K4TcO4 in C2/m | r2SCAN | electron effective mass m* 15.00 m0
Ba2SrFe2O6 in I4/mmm | r2SCAN+U | electron effective mass m* 1.40 m0